Calculated properties

When rhombohedral Rb2YIO6 [R-3m] is calculated with r2SCAN, the rubidium 4p occupation number per atom is 5.9, the occupied Rb 4p band centre relative to the VBM is -9.05 eV, the yttrium 4d occupation number per atom is 1.2, the occupied Y 4d band centre relative to the VBM is -3.20 eV, the iodine 5p occupation number per atom is 1.4 and the occupied I 5p band centre relative to the VBM is -6.08 eV.